First-principles data

Zn4SiN4 in Cmc2_1, #36 was studied in r2SCAN, where its unit cell volume equals 475.6 Å³, its number of atoms in the cell equals 36 and its volume per atom equals 13.21 Å³.